First-principles data

AlB2-type titanium diboride (space group P6/mmm, hexagonal) by r²SCAN -> unit cell volume 25.53 Å³, number of formula units Z 1, volume per atom 8.510 Å³
LiHg2TiF6 (space group C2) by r2SCAN+U -> unit cell volume (Z = 2) 326.6 Å³